When CaPbSiO5 (space group C2/c) is calculated with DFT-r2SCAN, the energy offset between the first and second valence bands is 0.14 eV.
We ran r²SCAN+rVV10 on Ba2InTaS6 (space group P21/c) and found that its energy offset between the first and second valence bands is 0.00 eV.
When SrHgCl6 (space group P-1) is calculated with r²SCAN+rVV10, the energy offset between the first and second valence bands is 0.22 eV.
When RbS2IO8 (space group C2/m) is calculated with DFT-r2SCAN, the energy offset between the first and second valence bands is 0.27 eV.
When N2H3I3 (space group P21/m) is calculated with r²SCAN+rVV10, the energy offset between the first and second valence bands is 0.64 eV.
We ran DFT-r2SCAN on LiYSeS (space group R3m) and found that its energy offset between the first and second valence bands is 0.00 eV.
When C13H10ClN3O3 (space group P-1) is calculated with r²SCAN+rVV10, the energy offset between the first and second valence bands is 0.03 eV.
When Cs2ThIBr5 (space group I4mm) is calculated with r²SCAN+rVV10, the energy offset between the first and second valence bands is 0.00 eV.
We ran r²SCAN+rVV10 on Al7Te10 (space group R32) and found that its energy offset between the first and second valence bands is 0.02 eV.
When K3Pm3ThSe8 (space group R-3m) is calculated with r²SCAN+rVV10, the energy offset between the first and second valence bands is 0.00 eV.
When BaNb2V2O11 (space group R-3m) is calculated with DFT-r2SCAN, the energy offset between the first and second valence bands is 0.08 eV.
We ran DFT-r2SCAN on SbO2F (space group Pnna) and found that its energy offset between the first and second valence bands is 0.00 eV.
We ran DFT-r2SCAN on NH4B3O5 (space group C2/c) and found that its energy offset between the first and second valence bands is 0.14 eV.
We ran DFT-r2SCAN on Rb3ZrF7 (space group Cm) and found that its energy offset between the first and second valence bands is 0.01 eV.
We ran r²SCAN+rVV10 on Rb2SiAs2 (space group Ibam) and found that its energy offset between the first and second valence bands is 0.77 eV.
When LiCa2InCl6 (space group R3) is calculated with r²SCAN+rVV10, the energy offset between the first and second valence bands is 1.60 eV.
When LuHS (space group P-6m2) is calculated with DFT-r2SCAN, the energy offset between the first and second valence bands is 1.54 eV.
When YHBrCl (space group R3m) is calculated with r²SCAN+rVV10, the energy offset between the first and second valence bands is 0.71 eV.
When Fr4TlF5 (space group I4) is calculated with DFT-r2SCAN, the energy offset between the first and second valence bands is 0.99 eV.
When SrHfO3 (space group P4/mbm) is calculated with DFT-r2SCAN, the energy offset between the first and second valence bands is 0.00 eV.
When Ba2La2O5 (space group Pnma) is calculated with DFT-r2SCAN, the energy offset between the first and second valence bands is 0.00 eV.
We ran r²SCAN+rVV10 on CsTlSiSe3 (space group P-1) and found that its energy offset between the first and second valence bands is 0.19 eV.
When InPO4 (space group I41/amd) is calculated with DFT-r2SCAN, the energy offset between the first and second valence bands is 0.05 eV.
When marcasite-type OsTe2 is calculated with DFT-r2SCAN, the energy offset between the first and second valence bands is 0.44 eV.